Q: What does r2SCAN+rVV10 give for C7H5CuN4S (P2_1/c)?
A: The geometric thickness of one layer (without vdW radii) is 16.55 angstrom, the interlayer distance in the bulk crystal is 17.02 angstrom and the closest interlayer contact distance is 2.36 angstrom.

Task: estimate the r2SCAN+rVV10 result for BaRh2F12 (P-1).
Answer: geometric thickness of one layer (without vdW radii) 7.62 angstrom, interlayer distance in the bulk crystal 8.53 angstrom and closest interlayer contact distance 2.74 angstrom

Task: estimate the r2SCAN+rVV10 result for KVOBr4 (C2).
Answer: geometric thickness of one layer (without vdW radii) 3.44 angstrom, interlayer distance in the bulk crystal 6.04 angstrom and closest interlayer contact distance 3.69 angstrom

Q: What does r2SCAN+rVV10 give for Ba6PdAs2 (C2/m)?
A: The geometric thickness of one layer (without vdW radii) is 3.61 angstrom, the interlayer distance in the bulk crystal is 7.67 angstrom and the closest interlayer contact distance is 4.94 angstrom.

Task: estimate the r2SCAN+rVV10 result for ZrSeSBr2 (P-1).
Answer: geometric thickness of one layer (without vdW radii) 4.32 angstrom, interlayer distance in the bulk crystal 6.59 angstrom and closest interlayer contact distance 3.54 angstrom

Task: estimate the r2SCAN+rVV10 result for InCrS3 (P21/m).
Answer: geometric thickness of one layer (without vdW radii) 5.81 angstrom, interlayer distance in the bulk crystal 8.59 angstrom and closest interlayer contact distance 3.65 angstrom

Task: estimate the r2SCAN+rVV10 result for Nb3SI3Cl4 (P3m1).
Answer: geometric thickness of one layer (without vdW radii) 3.27 angstrom, monolayer strain on release from the crystal 0.0 %, interlayer distance in the bulk crystal 6.35 angstrom and closest interlayer contact distance 3.70 angstrom